Calculated properties

| formula | space group | theory | result |
|---|---|---|---|
| Ag3Mn2Cl8 | C2/m | r2SCAN+U+rVV10 | average Bader charge of Ag 0.70 e; average Bader charge of Mn 1.47 e; average Bader charge of Cl -0.63 e |
| C14H9NOS | P21 | r2SCAN+rVV10 | energy above the convex hull 245 meV atom⁻¹; cohesive energy E_c 5.37 eV atom⁻¹; ρ 1.44 g/cm³ |